Computed values

r²SCAN with HSE06 band edges gives a B vacancy defect in magnesium boronitride (Mg3BN3) (P4/mmm) (remark: further charges may be stable) an E(+/-) - E_VBM of 0.14 eV and an E_CBM - E(+/-) of 1.12 eV. r²SCAN+rVV10 gives C9H9NO2 (P-1) an elastic constant C24 of 0.0 GPa, an elastic constant C25 of 0.4 GPa, an elastic constant C26 of -8.1 GPa, an elastic constant C34 of 6.6 GPa, an elastic constant C35 of -5.5 GPa and an elastic constant C36 of -2.6 GPa. r²SCAN+U gives F6O2V3 (P-1) a N_v at 300 K of 5.4e+20 cm^-3, a VB1–VB2 splitting in the spin channel of the VBM of 0.03 eV and an energy offset to the valence-band maximum of the other spin channel of 2.42 eV. r2SCAN predicts that MgNi10Y (Pmmm) has a μ_0M of 0.35 T and a Fermi-level spin polarization of -58 %. r2SCAN gives LaHf2Zn3In6 (C2/m) (remark: doubtful) a ΔH_mix relative to HfZnIn2 (P4/mmm) and LaZnIn2 (P4/mmm) of 13.43 meV atom⁻¹. r²SCAN+rVV10 gives O9Sb2Si3 (P63/m) a specific heat at constant volume at 298 K of 0.491 J/(g K). Stillinger-Weber (force field) predicts that Hg2SSeTe2Zn2 (Cmm2) has a B_0 of 62 GPa. r2SCAN gives MgZr2NbO3N3 (R3) a shear modulus of 77 GPa and an E of 203 GPa. r2SCAN predicts that Cs4Mo4O16Th (P2/c) has a ΔH_f of -2.50 eV/atom. r2SCAN gives AuCuH6Rb2 (I4/mmm) a calculated bandgap of 1.77 eV. r²SCAN+rVV10 with HSE06 band edges gives a Se-on-Zn antisite in ordered Cd0.5Zn0.5Se (R3m) a no. of unpaired e⁻ (charge +1) of 1, a no. of unpaired e⁻ (charge 0) of 0.00, a no. of unpaired e⁻ (charge -1) of 1 and a no. of unpaired e⁻ (charge -2) of 0.00. r2SCAN gives Ca3ORu (Pm-3m) a mass density of 3.84 g/cc, a signed distance to the hull of all other phases (positive above) of 265 meV atom⁻¹, a cohesive energy (E_coh) of 4.10 eV/atom and a DOS at E_F of 0.23 per eV per atom. r2SCAN gives TaB2 on InAlAs2(001) a γ_int of 1.37 J m⁻². r2SCAN gives AlIn2Pt3Zr3 (Amm2) an electron occupation of the 4d subshell per zirconium atom of 2.9, a barycentre of the filled part of the Zr 4d band referenced to the Fermi energy of -2.72 eV, an electron occupation of the 5d subshell per platinum atom of 8.9, a barycentre of the filled part of the Pt 5d band referenced to the Fermi energy of -4.20 eV, an electron occupation of the 5s subshell per indium atom of 1.1 and a barycentre of the filled part of the In 5s band referenced to the Fermi energy of -6.50 eV. r2SCAN predicts that Si(111) covered by Hf2Pd has a γ_int of 0.27 J m⁻². r2SCAN predicts that NbNi2 (Immm) (+3.6% biaxial strain in the (001) plane) (remark: without LO-TO splitting) has a highest Γ-point phonon frequency of 232 cm⁻¹. SevenNet-0+D3(BJ) (machine-learned potential) gives Bi4KRb3Sr4 (I4mm) ((001)-plane biaxial strain: +1.2%) (remark: doubtful: it relaxed to a cell whose proportions differ from the given one's by over 8%) a frequency of the lowest Γ-point optical mode (negative values denote imaginary frequencies) of 34.59 cm⁻¹. r²SCAN+rVV10 predicts that BiHfSn (P4/nmm) has a Hf 5d projected DOS at the Fermi level (states/eV per Hf atom) of 0.62, a Sn 5s projected DOS at the Fermi level (states/eV per Sn atom) of 0.035, a Sn 5p projected DOS at the Fermi level (states/eV per Sn atom) of 0.20, a Bi 6s projected DOS at the Fermi level (states/eV per Bi atom) of 0.021 and a Bi 6p projected DOS at the Fermi level (states/eV per Bi atom) of 0.32. r2SCAN gives ThB12H12 (Cc) a size of the spin moment per thorium atom with spin-orbit interaction included of 0.47 μ_B. r2SCAN gives δ′-dititanium nitride (I41/amd) (remark: metallic, and in good metals electrons carry most of the heat) a carrier thermal conductivity at 300 K according to the Wiedemann–Franz law of 19 W/m·K, a bulk-to-shear modulus ratio of 1.68, a longitudinal wave speed c_L of 8.46 km s⁻¹, a speed of sound (transverse waves) of 4.87 km s⁻¹, an average elastic wave velocity v_m of 5.41 km s⁻¹, a T_Debye of 693 K and a κ_ph,min of 1.9 W/m·K. r²SCAN+rVV10 predicts that KNaMgGeO4 (Pca21) has a B_0 of 67 GPa. r2SCAN predicts that gadolinium zirconate (Gd2Zr2O7) (C2/m) has a normalized volume derivative of the magnetic moment, (V/M)(dM/dV) of 0.01 and a bulk modulus of 88.6 GPa. Experiment gives Gd2Zr2O7 (pyrochlore, Fd-3m) a bulk modulus of 178 GPa. r2SCAN gives BaSr6Au3 (P21/m) a mean Ba Bader volume of 55.2 Å³, a mean Sr Bader volume of 32.2 Å³ and a mean Au Bader volume of 58.3 Å³. M06-SX predicts that Cd3Se5Sn3Te (P3m1) (lattice parameters set to Sn3Ge3Se5Te values) (remark: doubtful: the gap is so narrow that the bands may be crossed or inverted) has a calculated minimum vertical band gap of 0.601 eV. r2SCAN predicts that Mg9Ge5 (R-3) has an electron occupation of the 4s subshell per germanium atom of 1.7, an occupied Ge 4s band centre relative to the VBM of -8.55 eV, an electron occupation of the 4p subshell per germanium atom of 4.3 and an occupied Ge 4p band centre relative to the VBM of -2.55 eV. r²SCAN+U gives FeMg5O6 (C2/m) a ΔH_f of -2.77 eV/atom. r²SCAN+rVV10 predicts that C12H6N4O2S2 (P21/c) has an effective mass of electrons along the crystallographic a axis of 2.4 m_0 and an electron effective mass along b of 7.7 m_0. PBEsol predicts that AlAs2B (P-4m2) ((001)-plane biaxial strain: +1.5%) has a strain energy of 4.208 meV atom⁻¹ and a mean in-plane stress (negative in compression) of 2.459 GPa. PBEsol gives LiAg3 (Pm-3m) (on the lattice of PtAg3) a frequency of the lowest Γ-point optical mode (negative values denote imaginary frequencies) of 111.0 cm⁻¹. r²SCAN with HSE06 band edges gives Sr on Ca's site in SrCaSi (Pnma) (in the growth that favours it most) a defect formation energy of the 0 charge state for E_F at the valence band edge of 0.06 eV. HSE06 gives AlCdInTe4 (I-4) a calculated bandgap of 2.12 eV. r²SCAN+rVV10 gives the cubic LaNi2(100)/monoclinic SrSiO3(11-1) interface (remark: this method failed a lab check: work of separation) a work of interfacial separation of 0.89 J m⁻².